Computed values

We ran r²SCAN on YZn10Al2 intermetallic (Fmmm) and found that its plasma frequency is 5.09 eV, its root-mean-square Fermi velocity is 8.53 ×10⁵ m/s, its bulk resistivity × electron mean free path is 17.3 ×10⁻¹⁶ Ω m², its minimum plasma frequency is 4.65 eV, its largest principal value of ω_p is 5.85 eV and its ρλ along the most favorable axis is 14.0 ×10⁻¹⁶ Ω m². We ran r²SCAN on Ba4PtAg3 intermetallic (Pmm2) and found that its plasma frequency is 3.10 eV, its root-mean-square Fermi velocity is 4.23 ×10⁵ m/s, its bulk resistivity × electron mean free path is 23.2 ×10⁻¹⁶ Ω m², its minimum plasma frequency is 2.14 eV, its largest principal value of ω_p is 3.62 eV and its ρλ along the most favorable axis is 18.1 ×10⁻¹⁶ Ω m². We ran r²SCAN on CrGa2 intermetallic (P4/mmm) and found that its plasma frequency is 3.25 eV, its root-mean-square Fermi velocity is 3.73 ×10⁵ m/s, its bulk resistivity × electron mean free path is 18.9 ×10⁻¹⁶ Ω m², its minimum plasma frequency is 2.71 eV, its largest principal value of ω_p is 3.49 eV and its ρλ along the most favorable axis is 17.3 ×10⁻¹⁶ Ω m². We ran r2SCAN+rVV10 on the calcium lanthanum bismuth oxide Ca4La2Bi3O2 (I4/mmm) and found that its plasma frequency is 2.17 eV, its root-mean-square Fermi velocity is 4.21 ×10⁵ m/s, its bulk resistivity × electron mean free path is 46.4 ×10⁻¹⁶ Ω m², its minimum plasma frequency is 0.13 eV, its largest principal value of ω_p is 2.66 eV and its ρλ along the most favorable axis is 31.0 ×10⁻¹⁶ Ω m². We ran r2SCAN+U on the rubidium vanadium tungsten oxide RbV2WO8 (C2/m) and found that its plasma frequency is 1.34 eV, its root-mean-square Fermi velocity is 3.94 ×10⁵ m/s, its bulk resistivity × electron mean free path is 108 ×10⁻¹⁶ Ω m², its minimum plasma frequency is 0.00 eV, its largest principal value of ω_p is 1.77 eV and its ρλ along the most favorable axis is 62.1 ×10⁻¹⁶ Ω m². We ran r²SCAN on LaZnSn2 intermetallic (P4/nmm) and found that its plasma frequency is 4.56 eV, its root-mean-square Fermi velocity is 7.15 ×10⁵ m/s, its bulk resistivity × electron mean free path is 18.2 ×10⁻¹⁶ Ω m², its minimum plasma frequency is 2.89 eV, its largest principal value of ω_p is 5.20 eV and its ρλ along the most favorable axis is 14.7 ×10⁻¹⁶ Ω m². When La2Al3Sn intermetallic (Pmm2) is calculated with r²SCAN, the plasma frequency is 3.31 eV, the root-mean-square Fermi velocity is 5.20 ×10⁵ m/s, the bulk resistivity × electron mean free path is 24.5 ×10⁻¹⁶ Ω m², the minimum plasma frequency is 2.88 eV, the largest principal value of ω_p is 3.62 eV and the ρλ along the most favorable axis is 20.7 ×10⁻¹⁶ Ω m². When Ba2AuP2 (C2/m) is calculated with r2SCAN+rVV10, the plasma frequency is 0.48 eV, the root-mean-square Fermi velocity is 2.66 ×10⁵ m/s, the bulk resistivity × electron mean free path is 653 ×10⁻¹⁶ Ω m², the minimum plasma frequency is 0.26 eV, the largest principal value of ω_p is 0.70 eV and the ρλ along the most favorable axis is 352 ×10⁻¹⁶ Ω m². When CrUS3 (Pnma) is calculated with r²SCAN, the plasma frequency is 1.14 eV, the root-mean-square Fermi velocity is 1.27 ×10⁵ m/s, the minimum plasma frequency is 0.47 eV and the largest principal value of ω_p is 1.51 eV. We ran r²SCAN on the lithium neodymium germanide LiNdGe2 (Pnma) and found that its plasma frequency is 2.56 eV, its root-mean-square Fermi velocity is 4.27 ×10⁵ m/s, its bulk resistivity × electron mean free path is 34.1 ×10⁻¹⁶ Ω m², its minimum plasma frequency is 1.93 eV, its largest principal value of ω_p is 3.40 eV and its ρλ along the most favorable axis is 21.5 ×10⁻¹⁶ Ω m². When Rb2AgHg intermetallic (P2_1/m) is calculated with r²SCAN, the plasma frequency is 2.81 eV, the root-mean-square Fermi velocity is 5.51 ×10⁵ m/s, the bulk resistivity × electron mean free path is 37.1 ×10⁻¹⁶ Ω m², the minimum plasma frequency is 1.93 eV, the largest principal value of ω_p is 3.92 eV and the ρλ along the most favorable axis is 20.9 ×10⁻¹⁶ Ω m². We ran r²SCAN on Hf2FeRh intermetallic (P4/mmm) and found that its plasma frequency is 4.69 eV, its root-mean-square Fermi velocity is 5.24 ×10⁵ m/s, its bulk resistivity × electron mean free path is 12.4 ×10⁻¹⁶ Ω m², its minimum plasma frequency is 4.42 eV, its largest principal value of ω_p is 4.82 eV and its ρλ along the most favorable axis is 11.5 ×10⁻¹⁶ Ω m². When Ca4Pd2Ag5 intermetallic (P2/m) is calculated with r²SCAN, the plasma frequency is 4.87 eV, the root-mean-square Fermi velocity is 7.98 ×10⁵ m/s, the bulk resistivity × electron mean free path is 17.2 ×10⁻¹⁶ Ω m², the minimum plasma frequency is 4.45 eV, the largest principal value of ω_p is 5.41 eV and the ρλ along the most favorable axis is 13.9 ×10⁻¹⁶ Ω m². We ran r²SCAN on HfCoPdZn intermetallic (F-43m) and found that its plasma frequency is 3.89 eV, its root-mean-square Fermi velocity is 5.09 ×10⁵ m/s and its bulk resistivity × electron mean free path is 17.2 ×10⁻¹⁶ Ω m². When La2Y3Pt4 (P21/c) is calculated with r²SCAN, the plasma frequency is 1.96 eV, the root-mean-square Fermi velocity is 2.13 ×10⁵ m/s, the bulk resistivity × electron mean free path is 30.0 ×10⁻¹⁶ Ω m², the minimum plasma frequency is 1.72 eV, the largest principal value of ω_p is 2.27 eV and the ρλ along the most favorable axis is 22.8 ×10⁻¹⁶ Ω m². We ran r²SCAN on SrCaCuAu intermetallic (Amm2) and found that its plasma frequency is 4.25 eV, its root-mean-square Fermi velocity is 5.53 ×10⁵ m/s, its bulk resistivity × electron mean free path is 16.9 ×10⁻¹⁶ Ω m², its minimum plasma frequency is 3.55 eV, its largest principal value of ω_p is 5.04 eV and its ρλ along the most favorable axis is 13.1 ×10⁻¹⁶ Ω m². When ScRh5In4 (P4/mmm) is calculated with r²SCAN, the plasma frequency is 3.69 eV, the root-mean-square Fermi velocity is 3.81 ×10⁵ m/s, the bulk resistivity × electron mean free path is 17.1 ×10⁻¹⁶ Ω m², the minimum plasma frequency is 2.90 eV, the largest principal value of ω_p is 4.03 eV and the ρλ along the most favorable axis is 13.3 ×10⁻¹⁶ Ω m². We ran r²SCAN on Ca2In8Al intermetallic (P4/mmm) and found that its plasma frequency is 5.90 eV, its root-mean-square Fermi velocity is 9.05 ×10⁵ m/s, its bulk resistivity × electron mean free path is 13.7 ×10⁻¹⁶ Ω m², its minimum plasma frequency is 5.52 eV, its largest principal value of ω_p is 6.07 eV and its ρλ along the most favorable axis is 13.6 ×10⁻¹⁶ Ω m². When Ca3InAl (Cmcm) is calculated with r²SCAN, the plasma frequency is 4.58 eV, the root-mean-square Fermi velocity is 7.16 ×10⁵ m/s, the bulk resistivity × electron mean free path is 18.3 ×10⁻¹⁶ Ω m², the minimum plasma frequency is 4.57 eV, the largest principal value of ω_p is 4.59 eV and the ρλ along the most favorable axis is 17.2 ×10⁻¹⁶ Ω m². When the lanthanum nickel zinc nitride LaNiZnN (P4/nmm) is calculated with r²SCAN, the plasma frequency is 3.54 eV, the root-mean-square Fermi velocity is 6.24 ×10⁵ m/s, the bulk resistivity × electron mean free path is 25.2 ×10⁻¹⁶ Ω m², the minimum plasma frequency is 2.21 eV, the largest principal value of ω_p is 4.05 eV and the ρλ along the most favorable axis is 19.5 ×10⁻¹⁶ Ω m². We ran r²SCAN on PdAuGa2 intermetallic (P2_1/m) and found that its plasma frequency is 6.21 eV, its root-mean-square Fermi velocity is 9.18 ×10⁵ m/s, its bulk resistivity × electron mean free path is 12.2 ×10⁻¹⁶ Ω m², its minimum plasma frequency is 5.91 eV, its largest principal value of ω_p is 6.67 eV and its ρλ along the most favorable axis is 11.1 ×10⁻¹⁶ Ω m². When LaRh2Al9 intermetallic (P6/mmm) is calculated with r²SCAN, the plasma frequency is 2.27 eV, the root-mean-square Fermi velocity is 3.60 ×10⁵ m/s, the bulk resistivity × electron mean free path is 40.2 ×10⁻¹⁶ Ω m², the minimum plasma frequency is 2.26 eV, the largest principal value of ω_p is 2.27 eV and the ρλ along the most favorable axis is 38.6 ×10⁻¹⁶ Ω m². We ran r²SCAN on CaMg4Pd15 (P4/mmm) and found that its plasma frequency is 4.64 eV, its root-mean-square Fermi velocity is 3.81 ×10⁵ m/s, its bulk resistivity × electron mean free path is 11.0 ×10⁻¹⁶ Ω m², its minimum plasma frequency is 4.13 eV, its largest principal value of ω_p is 4.88 eV and its ρλ along the most favorable axis is 10.2 ×10⁻¹⁶ Ω m². We ran r²SCAN on Sc3GaAl3 intermetallic (Imm2) and found that its plasma frequency is 3.77 eV, its root-mean-square Fermi velocity is 4.57 ×10⁵ m/s, its bulk resistivity × electron mean free path is 17.1 ×10⁻¹⁶ Ω m², its minimum plasma frequency is 2.66 eV, its largest principal value of ω_p is 5.05 eV and its ρλ along the most favorable axis is 10.3 ×10⁻¹⁶ Ω m². We ran r²SCAN on TiMnFe intermetallic (Imma) and found that its plasma frequency is 3.76 eV, its root-mean-square Fermi velocity is 3.34 ×10⁵ m/s, its bulk resistivity × electron mean free path is 12.9 ×10⁻¹⁶ Ω m², its minimum plasma frequency is 3.65 eV, its largest principal value of ω_p is 3.89 eV and its ρλ along the most favorable axis is 11.9 ×10⁻¹⁶ Ω m². When Hf2Pd3Zn (P4mm) is calculated with r²SCAN, the plasma frequency is 3.54 eV, the root-mean-square Fermi velocity is 4.63 ×10⁵ m/s, the bulk resistivity × electron mean free path is 19.6 ×10⁻¹⁶ Ω m², the minimum plasma frequency is 2.61 eV, the largest principal value of ω_p is 3.92 eV and the ρλ along the most favorable axis is 15.9 ×10⁻¹⁶ Ω m². When the yttrium gold selenide Y4AuSe3 (Cmmm) is calculated with r²SCAN, the plasma frequency is 2.95 eV, the root-mean-square Fermi velocity is 3.75 ×10⁵ m/s, the bulk resistivity × electron mean free path is 23.7 ×10⁻¹⁶ Ω m², the minimum plasma frequency is 2.59 eV, the largest principal value of ω_p is 3.13 eV and the ρλ along the most favorable axis is 21.4 ×10⁻¹⁶ Ω m². When Ca2Cu4GeSi (P-3m1) is calculated with r²SCAN, the plasma frequency is 5.16 eV, the root-mean-square Fermi velocity is 7.69 ×10⁵ m/s, the bulk resistivity × electron mean free path is 15.1 ×10⁻¹⁶ Ω m², the minimum plasma frequency is 3.22 eV, the largest principal value of ω_p is 5.90 eV and the ρλ along the most favorable axis is 12.1 ×10⁻¹⁶ Ω m². We ran r²SCAN on the titanium phosphide Ti2P (P-62m) and found that its plasma frequency is 2.23 eV, its root-mean-square Fermi velocity is 1.81 ×10⁵ m/s, its bulk resistivity × electron mean free path is 20.9 ×10⁻¹⁶ Ω m², its minimum plasma frequency is 1.94 eV, its largest principal value of ω_p is 2.37 eV and its ρλ along the most favorable axis is 19.9 ×10⁻¹⁶ Ω m². We ran r²SCAN on the magnesium aluminum antimonide Mg14AlSb (P-6m2) and found that its plasma frequency is 4.61 eV, its root-mean-square Fermi velocity is 7.44 ×10⁵ m/s, its bulk resistivity × electron mean free path is 18.2 ×10⁻¹⁶ Ω m², its minimum plasma frequency is 4.42 eV, its largest principal value of ω_p is 4.98 eV and its ρλ along the most favorable axis is 16.4 ×10⁻¹⁶ Ω m². We ran r²SCAN on CsCe2NiS5 (Immm) and found that its plasma frequency is 0.37 eV, its root-mean-square Fermi velocity is 0.39 ×10⁵ m/s, its bulk resistivity × electron mean free path is 155 ×10⁻¹⁶ Ω m², its minimum plasma frequency is 0.30 eV, its largest principal value of ω_p is 0.48 eV and its ρλ along the most favorable axis is 96.7 ×10⁻¹⁶ Ω m². We ran r²SCAN on Sr6RhPt2 (P-31m) and found that its plasma frequency is 2.42 eV, its root-mean-square Fermi velocity is 4.31 ×10⁵ m/s, its bulk resistivity × electron mean free path is 37.6 ×10⁻¹⁶ Ω m², its minimum plasma frequency is 2.37 eV, its largest principal value of ω_p is 2.44 eV and its ρλ along the most favorable axis is 36.7 ×10⁻¹⁶ Ω m².